DFT results

[SCAN+rVV10] Zn2SnK2Te4 [C2/m] (remark: doubtful: it includes the strain energy of another functional's geometry): E_f = -0.65 eV per atom
[r2SCAN meta-GGA] ScCu2Zn2 [I4/mmm]: E_f = -0.19 eV per atom
[r2SCAN meta-GGA] D019 Co3W: E_f = 0.09 eV per atom
[r2SCAN0] Mg2SiO4 [Cmc2_1]: E_f = -2.93 eV per atom; vs lab value: Mg2SiO4 (Pnma): formation enthalpy = -2179.4 kJ/mol (298 K)
[DFT-LDA] Ba3B2Hf3O12 [P-62m] (remark: doubtful: it includes the strain energy of another functional's geometry): E_f = -3.62 eV per atom
[r2SCAN meta-GGA] FeYBC [P4/nmm]: E_f = -0.40 eV per atom
[RPBE] VAgCs2S4 [Fddd]: E_f = -0.99 eV per atom
[r2SCAN+rVV10] TiZrHf2N4 [Pmmm] (remark: doubtful: it includes the strain energy of another functional's geometry): E_f = -2.04 eV per atom
[SOGGA] Al2Au3PdZr2 [P3m1]: E_f = -0.67 eV per atom
[r2SCAN meta-GGA] WSr2N3 [C2/c]: E_f = -1.04 eV per atom
[r2SCAN+rVV10] SnMgCaAs2 [Cmc2_1]: E_f = -0.79 eV per atom
[HSE06 hybrid DFT] BaP4 [P2_1/c]: E_f = -0.52 eV per atom
[r2SCAN meta-GGA] La3Ni2Si3 [Cmcm]: E_f = -0.74 eV per atom
[r2SCAN meta-GGA] FeRhSn4 [I422]: E_f = -0.07 eV per atom
[r2SCAN+rVV10] In4YLi3 [Im-3m]: E_f = -0.40 eV per atom
[PET-MAD-S 1.6 (machine-learned potential)] ZrTi3Au4 [P4mm]: E_f = -0.47 eV per atom
[r2SCAN meta-GGA] Hf2Be17 [R-3m]: E_f = -0.24 eV per atom
[r2SCAN meta-GGA] RuWNbTa [F-43m]: E_f = -0.26 eV per atom
[r2SCAN meta-GGA] Ir2RhNb [P4/mmm]: E_f = -0.65 eV per atom
[WC] In2Au2Sr [P4/nmm]: E_f = -0.56 eV per atom
[r2SCAN meta-GGA] CoIrLaSi2 [I-4m2]: E_f = -0.91 eV per atom
[r2SCAN+rVV10] ZnLaCl5 [C2/c]: E_f = -2.12 eV per atom
[r2SCAN meta-GGA] In2PdCa8 [C2/m]: E_f = -0.39 eV per atom
[r2SCAN meta-GGA] GaPtDy [Pnma]: E_f = -1.22 eV per atom
[vdW-DF3-opt2] WNb3Te6Se2 [Imm2]: E_f = -0.43 eV per atom
[r2SCAN+rVV10] chalcopyrite MgSiAs2: E_f = -0.41 eV per atom
[r2SCAN+U] Pb2NpO5 [Immm]: E_f = -2.16 eV per atom
[optB88-vdW] CdYb2S4 [Fd-3m]: E_f = -1.48 eV per atom
[DFT (PBEsol)] Cu3MnTi4 [P4/mmm]: E_f = -0.14 eV per atom
[r2SCAN meta-GGA] TcLi2F6 [P-3m1]: E_f = -2.53 eV per atom
[r2SCAN meta-GGA] Cs5CI4 [P-1]: E_f = -1.37 eV per atom
[r2SCAN+rVV10] Ti4AlGe2AsO16 [Cmmm]: E_f = -2.71 eV per atom